First-principles data

crystal & space group & case & method & remark & result \\
\hline
Tl6WO12 & R-3 & - & PBE0-1/3 & - & calculated E$_g$ (direct) 2.739 eV \\
PdAu & Pm-3m & - & r2SCAN & - & bulk elastic modulus 166 GPa \\
Ti$_{12}$Ga$_3$Sn & Pmmm & - & r2SCAN & - & calculated E$_g$ (with SOC) 0.00 eV \\
Ba2Sr2P2O & I4/mmm & - & r²SCAN and r²SCAN+rVV10 & - & static dielectric constant ε$_0$ 30.3 \\
Ba$_2$SmUO$_6$ & I4/m & - & r²SCAN+U shifted to the HSE06 gap & - & long-wavelength refractive index 1.99; ε$_{inf}$ 3.94; RI at 589 nm 2.02; Δn(λ → ∞) 0.029; 589 nm birefringence 0.031; Abbe number V$_d$ 37 \\
1L-InSe/TiSe$_2$ & - & - & r²SCAN+rVV10 & - & ideal work of separation (unrelaxed) 0.233 J m-2; interfacial spacing 3.40 angstrom; contact work function 5.51 eV; change in vacuum level upon adsorption of the 2D material -0.124 eV \\
Sr$_2$IrPtZn$_6$ & Fm$\bar{3}$m & - & r2SCAN & - & unscreened intraband plasma energy 4.01 eV; energy of the lowest plasmon mode 12.30 eV; solar absorptance of an opaque sample 61 %; luminous transmittance T$_{lum}$ for a 10 nm thin film 43 %; average interband ε₂ between 800 and 2500 nm 4.0 \\
Mg$_4$Ni$_3$Pd & R$\bar{3}$m & - & r2SCAN & - & Ni 3d partial density of states at the Fermi level per eV per Ni atom 0.33; Pd 4d partial density of states at the Fermi level per eV per Pd atom 0.11 \\
CoAl$_2$Si$_2$ & C2/m & - & r2SCAN & - & volume 13.9 Å³ per atom \\
Tl$_3$WI$_2$Cl$_6$ & P$\bar{1}$ & - & r²SCAN+U+rVV10 & - & W atomic magnetic moment μ(W) 0.74 μB; I atomic magnetic moment μ(I) -0.06 μB \\
Ag$_2$SnSb & C2/m & - & r2SCAN & - & unscreened intraband plasma energy 5.92 eV; lowest principal unscreened plasma frequency 4.85 eV; energy of the lowest plasmon mode 10.79 eV; Q$_{LSP}$ (−ε′/ε″) at 633 nm 0.54; solar absorptance of an opaque sample 29 %; luminous transmittance T$_{lum}$ for a 10 nm thin film 20 % \\
Ba2Pd3Sn4Ge & P-4m2 & - & r2SCAN & - & CIE L* 78; CIELAB a* (+ red, − green) 4; b* 12; chroma (C*$_{ab}$) 13 \\
In$_2$Ga$_2$P$_3$As & Amm2 & Al-on-In substitution, 1 out of 8 & rVV10 & doubtful: it includes the strain energy of another functional's geometry & substitution energy E$_{sub}$ -0.89 eV \\
MgB2O4 & I-4 & - & derived from r²SCAN and from AFQMC on cohesion (with the RPA's size correction) & - & AFQMC cohesive energy density 0.762 eV/Å³ \\
AgSnBr$_3$ & P2$_1$/m & - & r²SCAN+rVV10 & - & zz component of the Ag electric-field-gradient tensor in its principal axis system 4.16 ×10²¹ V/m²; quadrupole asymmetry parameter for silver 0.36; zz component of the Sn electric-field-gradient tensor in its principal axis system -7.56 ×10²¹ V/m²; quadrupole asymmetry parameter for tin 0.30 \\
BiSbIn$_2$O$_6$ & R3 & - & PBEsol & - & polycrystalline longitudinal elastic wave velocity v$_l$ 3.649 km/s; shear sound speed (polycrystalline) 1.823 km/s; Debye temperature from elastic constants 249.7 K \\
CdBeS2 & P41212 & - & HSE06 & - & calculated direct band gap 3.57 eV \\
Mg$_2$Zr$_3$TiC$_2$ & P3m1 & - & r2SCAN & - & saturation magnetic polarisation J$_s$ 0.031 T; electron spin polarisation at ε$_F$ -18 % \\
Ni2Si on ZnS(110) & - & - & r²SCAN with HSE06 band edges & this method failed a lab check: a barrier's change between two contacts on one III–V crystal; this method failed a lab check: a barrier's change between two nitrides or other such compounds on Si or Ge & n-type Schottky barrier 1.27 eV; p-type Schottky barrier 2.09 eV \\
Fm-3m Cu(111) on P213 RuSi(110) & - & - & r²SCAN+rVV10 & - & shortest distance across the interface 2.23 angstrom; interfacial dipole shift -0.380 eV \\
Ti6NiAl & Pm-3 & -0.5% biaxial strain in the (001) plane & optPBE-vdW & - & calculated band gap 0.00 eV \\
Hf$_2$In$_2$N & R$\bar{3}$m & - & PBEsol & - & elastic stiffness coefficient c$_{33}$ 228.1 GPa; elastic stiffness coefficient c$_{44}$ 47.88 GPa; unscreened plasma energy averaged over polarisation directions 4.438 eV; ω$_p$ (basal plane) 4.791 eV; free-carrier plasma energy in the c direction 3.630 eV; directionally averaged resistivity–mean free path product 16.65 10⁻¹⁶ Ω m² \\
BaTa$_2$O$_6$ & Pbam & - & HSE06 & - & volume 13.9 Å³ per atom \\
W3MoS2Te6 & Pmm2 & Sb substituting for W (site 3 of 3), 1 in 6 & r²SCAN+rVV10 & doubtful & substitution energy E$_{sub}$ 2.83 eV \\
RbBrF2 & P63/mmc & +2% biaxial strain in the (0001) plane & AM05 & - & calculated band gap 2.71 eV \\
HfPd$_5$Zn & P4/mmm & - & r2SCAN & - & CIE L* 77; CIELAB a* (+ red, − green) -2; b* -9; chroma (C*$_{ab}$) 9 \\
Li$_{12}$Mn$_2$O$_9$ & P1 & - & r²SCAN+U & - & hull distance 91 meV atom⁻¹; density ρ 2.50 g/cm^3 \\
Co6NiPd & C2/m & - & r2SCAN & - & intraband plasma frequency 6.31 eV; root-mean-square Fermi velocity 5.38 ×10⁵ m/s; ρλ 8.56 ×10⁻¹⁶ Ω m²; plasma frequency along the direction where it is lowest 6.10 eV; ω$_p$,max 6.43 eV; resistivity scaling figure of merit ρλ for the best axis 8.01 ×10⁻¹⁶ Ω m² \\
CaCuZnGa$_2$ & I$\bar{4}$m2 & - & r2SCAN & - & density of electronic states at ε$_F$ 0.39 per eV per atom \\
YCo$_2$As$_2$ & P4/nmm & - & r2SCAN & - & saturation magnetic polarisation J$_s$ 0.12 T; electron spin polarisation at ε$_F$ -6 % \\
rhombohedral LaOF & R$\bar{3}$m & p-type transport & HSE06 with spin–orbit coupling & - & thermoelectric power (TEP) at 600 K with doping of 1e+18 per cubic centimetre 754 μV K⁻¹; thermoelectric power (TEP) at 600 K with doping of 1e+19 per cubic centimetre 556 μV K⁻¹; thermoelectric power (TEP) at 600 K with doping of 1e+20 per cubic centimetre 357 μV K⁻¹; thermoelectric power (TEP) at 600 K with doping of 1e+21 per cubic centimetre 160 μV K⁻¹ \\
LiBr (100) deposited on La$_2$Si$_2$O$_7$ (011) & - & - & r²SCAN+rVV10 with HSE06 band edges & - & ΔE$_v$ (film relative to the substrate) 0.261 eV; ΔE$_c$ (film relative to the substrate) -0.554 eV \\